Calculated properties

ordered PtCd₀.₅Zn₀.₅ (P4/mmm) was studied in DFT (r2SCAN), where its DOS(E_F) equals 0.23 per eV per atom. Within r2SCAN+rVV10, GaAlSe₃ (Cc) (at 300 K) is found to have a percentage ratio of third-order to harmonic forces under classical thermal sampling of 17, a 100 × τ_4ph⁻¹/τ_total⁻¹ for heat-carrying modes of 8 and a percentage of lattice thermal conductivity from wave-like tunnelling of 1. Y2BiIrO8 (Cmmm) (at 600 K) was studied in DFT (r2SCAN), where its frequency ω at which the normalized cumulative κ_L reaches 50% equals 67 1/cm and its frequency ω at which the normalized cumulative κ_L reaches 90% equals 177 1/cm. CuHgPtO₄ (Imma) was studied in r2SCAN+U, where its average atomic basin volume of copper from Bader analysis equals 10.0 Å³, its average atomic basin volume of mercury from Bader analysis equals 19.9 Å³, its average atomic basin volume of platinum from Bader analysis equals 12.8 Å³ and its average atomic basin volume of oxygen from Bader analysis equals 11.2 Å³. Within DFT (r2SCAN), Ca2P6O17 (P21) is found to have a number of 3p electrons per phosphorus atom in filled states of 1.2, an occupied P 3p band center relative to the valence band maximum of -5.80 eV, a number of 2p electrons per oxygen atom in filled states of 5.0 and an occupied O 2p band center relative to the valence band maximum of -2.84 eV. Within r2SCAN+rVV10 with HSE06 band edges, a H monovacancy (VH) in C₁₀H₁₀Na₂O₈S₂ (P2₁/c) (site 4e at 0.32 0.24 0.87) is found to have a ZPL (h⁺ capture at q = -1) of 3.34 eV, a Franck–Condon relaxation energy on hole trapping by the -1 charge state of 0.88 eV, a mean phonon energy of the q → q + 1 hole-capture transition with q = -1 of 105 meV, a crossing-point barrier for nonradiative multiphonon hole capture by the center in charge state -1 of 1.72 eV, a luminescence band maximum for radiative capture of a hole by the defect with charge -1 of 2.46 eV and a photoluminescence linewidth at 300 K for recombination of a valence-band hole with the defect in charge state -1 of 0.73 eV. Ag₈SeS₂ (C2/m) was studied in DFT (r2SCAN), where its interband ε_2 at 0.5 eV equals 6.9, its interband ε_2 at 0.75 eV equals 10, its interband ε_2 at 1 eV equals 15, its interband ε_2 at 1.25 eV equals 13, its interband ε_2 at 1.5 eV equals 13 and its interband ε_2 at 2 eV equals 12. MoNbAl2 (P4/mmm) (on the lattice of TiNbAl2) was studied in MS1, where its electronic density of states near the Fermi level (within about 0.2 eV) equals 0.670 states/eV per atom. Within DFT (r2SCAN), Sr3(BO3)As (P63/mmc) (remark: without LO-TO splitting) is found to have a highest-frequency Γ mode without LO–TO splitting of 1248 1/cm. Nb₄Mo₃Ru (010) (Pmmm) (Nb₂Mo₂ termination above Nb₂MoRu) was studied in DFT (r2SCAN), where its WF equals 4.52 eV. NbVPd8 (Cmmm) was studied in PBEsol+DMFT, where its largest screened d-shell local moment in the paramagnetic phase equals 0.746 μ_B, its maximum short-time (τ = 0) d-shell moment equals 2.053 μ_B and its quasiparticle mass renormalization equals 1.290. Within DFT (LDA), zinc-blende indium phosphide (F-43m) is found to have a formation enthalpy of -0.21 eV/atom. Experimentally, it has a formation enthalpy of -88.7 kJ/mol (298 K). Within HSE06 + spin-orbit coupling, electron transport in BaInTaO₅ (C2/c) is found to have a Seebeck coefficient S at T = 900 K and doping concentration 1e+18 cm⁻³ of -546 μV K⁻¹, a Seebeck coefficient S at T = 900 K and doping concentration 1e+19 cm⁻³ of -349 μV K⁻¹ and a Seebeck coefficient S at T = 900 K and doping concentration 1e+20 cm⁻³ of -167 μV K⁻¹. NaZnCrO₄ (I-4) was studied in hybrid DFT (HSE06), where its maximum absolute site-projected moment within Cr spheres equals 0.81 μ_B. Within DFT (r2SCAN), NdNiRu (Imma) is found to have a shear modulus of 41 GPa and an elastic modulus of 111 GPa. La₅Ru₂Ag₂ (Cmce) was studied in DFT (r2SCAN), where its volume per atom equals 27.4 A^3/atom.